First-principles data

With r2SCAN, we obtain for Va_Zr^{×} in YZrZn4 in F-43m, no. 216 (24-site supercell) an electronic DOS in a window of about ±0.4 eV centered on the Fermi energy of 0.757 states/eV per atom.
Calculations on Mo4CuGa in I422 with WC yield an electronic DOS in a window of about ±0.2 eV centered on the Fermi energy of 0.683 states/eV per atom.
Calculations on a random solid solution of Ga0.25In0.75TaO4 in P2/c, no. 13 with HSE06 yield a computed electronic band gap E_g with SOC included of 5.28 eV, a computed minimum direct energy gap of 5.58 eV and a computed band-gap bowing of 0.08 eV.
With r2SCAN, we obtain for La6PdGe2 in P-62m, no. 189 an ω_p of 1.87 eV, a Fermi velocity v_F (rms) of 2.08 ×10⁵ m/s, a ρ_0λ product of 32.1 ×10⁻¹⁶ Ω m², a minimum unscreened plasma frequency of 1.78 eV, a ħω_p (max) of 2.05 eV and a ρ_0λ along the best axis of 26.8 ×10⁻¹⁶ Ω m².
With r2SCAN, we obtain for Mg2NbIr5B2 in P4/mbm, no. 127 a density of states at the Fermi level of 0.28 per eV per atom.
With r2SCAN, we obtain for NaLi2ScP2 in P-3m1, no. 164 a cell volume per atom of 16.8 Å³ per atom.
Calculations on CaMg6MnO8 in P4/mmm, no. 123 with r2SCAN yield a Neel temperature of 105 K, a molecular-field ordering temperature of 254 K, an asymptotic Curie temperature of -264 K, a spin wave (SW) bandwidth W_SW of 27 meV and a maximum magnon velocity of 12 km/s.
Calculations on Tl3TiBr6 in P21/c with r²SCAN+U+rVV10 yield an energy separation between the spin-up and spin-down valence band maxima of 0.59 eV and an onset of opposite-spin states above the bottom of the conduction band of 0.62 eV.